Simulation summary

| formula | space group | theory | result |
|---|---|---|---|
| RuAs3 | P-1 | r2SCAN meta-GGA | energy above the convex hull 27 meV per atom; crystal binding energy relative to isolated atoms 4.04 eV atom⁻¹; D_calc 7.39 g/cc |
| Ga3Zn4MnY2 | P-4m2 | r2SCAN meta-GGA | near-Fermi-level density of states (DOS, window half-width ≈ 0.2 eV) 0.340 states/eV per atom; spin polarization around the Fermi energy -1.56 %; Voigt–Reuss–Hill shear modulus 49.72 GPa; isotropic Young's modulus in the Voigt–Reuss–Hill (VRH) scheme 125.0 GPa; second-order elastic constant C11 145.3 GPa; second-order elastic constant C12 46.64 GPa |